{"formula": "MnU2O2Se3", "sg": "I4/mmm", "xc": "r2SCAN", "E above hull [meV/atom]": 45, "cohesive energy [eV per atom]": 5.65, "Fermi-level density of states [per eV per atom]": 0.43, "Sommerfeld constant without mass enhancement [mJ/(mol K²)]": 8.00, "density ρ [g/cm^3]": 8.62, "formation energy with SOC [eV per atom]": -2.219}
{"formula": "Sc4Zr2Ge3C3", "sg": "C2/c", "xc": "r2SCAN", "E above hull [meV/atom]": 66, "cohesive energy [eV per atom]": 5.99, "Fermi-level density of states [per eV per atom]": 0.36, "Sommerfeld constant without mass enhancement [mJ/(mol K²)]": 10.1, "density ρ [g/cm^3]": 5.10}
{"formula": "Sr2Au4ZnSn3", "sg": "P-4m2", "xc": "r2SCAN", "E above hull [meV/atom]": 7, "cohesive energy [eV per atom]": 3.43, "Fermi-level density of states [per eV per atom]": 0.40, "Sommerfeld constant without mass enhancement [mJ/(mol K²)]": 9.5, "density ρ [g/cm^3]": 9.54, "formation energy with SOC [eV per atom]": -0.592}
{"formula": "Ti2Fe2Ni2GaAl", "sg": "P-4m2", "xc": "PBEsol+DMFT", "linear specific heat coefficient γ [mJ/(mol K²)]": 28.384}
{"formula": "La2ON", "sg": "P-3m1", "xc": "r2SCAN", "E above hull [meV/atom]": 91, "cohesive energy [eV per atom]": 6.16, "Fermi-level density of states [per eV per atom]": 0.44, "Sommerfeld constant without mass enhancement [mJ/(mol K²)]": 4.16, "density ρ [g/cm^3]": 7.26}
{"formula": "Y6AuS5", "sg": "C2/m", "xc": "r2SCAN", "E above hull [meV/atom]": 0.0, "cohesive energy [eV per atom]": 5.62, "Fermi-level density of states [per eV per atom]": 0.36, "Sommerfeld constant without mass enhancement [mJ/(mol K²)]": 10.2, "density ρ [g/cm^3]": 5.60, "formation energy with SOC [eV per atom]": -2.061}
{"formula": "Sc2Ru3Pt", "sg": "R-3m", "xc": "PBEsol+DMFT", "linear specific heat coefficient γ [mJ/(mol K²)]": 10.860}
{"formula": "ZnInGaTe4", "sg": "I-4", "xc": "r2SCAN+rVV10", "vibrational entropy at 50 K [J/(mol K)]": 56.0, "vibrational entropy at 100 K [J/(mol K)]": 130.2, "vibrational entropy at 200 K [J/(mol K)]": 234.5, "vibrational entropy at 298 K [J/(mol K)]": 300.3, "vibrational entropy at 600 K [J/(mol K)]": 420.7, "vibrational entropy at 1000 K [J/(mol K)]": 508.9}
{"formula": "FeRuTe4", "sg": "P2/m", "xc": "r2SCAN", "vibrational entropy at 50 K [J/(mol K)]": 15.0, "vibrational entropy at 100 K [J/(mol K)]": 60.0, "vibrational entropy at 200 K [J/(mol K)]": 139.8, "vibrational entropy at 298 K [J/(mol K)]": 194.4, "vibrational entropy at 600 K [J/(mol K)]": 295.2, "vibrational entropy at 1000 K [J/(mol K)]": 371.4}
{"formula": "Nd2Zn15Ge2", "sg": "R-3m", "xc": "r2SCAN", "E above hull [meV/atom]": 74, "Fermi-level density of states [per eV per atom]": 0.23, "Sommerfeld constant without mass enhancement [mJ/(mol K²)]": 10.5, "density ρ [g/cm^3]": 7.57}
{"formula": "VOs", "sg": "Pm-3m", "xc": "PBEsol+DMFT", "linear specific heat coefficient γ [mJ/(mol K²)]": 8.552}
{"formula": "Mo", "sg": "Fddd", "xc": "PBEsol", "wavenumber of the lowest-lying optical phonon at the Brillouin zone centre (negative if imaginary) [1/cm]": 136.8, "coefficient of linear expansion at 300 K averaged over the three principal axes [ppm/°C]": 5.449, "macroscopic Grüneisen parameter at 300 K": 1.685, "isobaric heat capacity at 300 K [J/(mol K)]": 24.18, "entropy at 298.15 K [J/(mol K)]": 31.93, "expt.": "Mo (Im-3m): Grüneisen parameter = 1.647 (derived from tabulated expansion, bulk modulus, density and specific heat), heat capacity = 24.1 J/(mol K), standard entropy = 6.83 cal/(mol K) (298 K, low-temperature calorimetry); Mo (phase not stated): linear thermal expansion coefficient = 5 10⁻⁶/K (323 to 723 K, rod sample of coating material, dilatometry)"}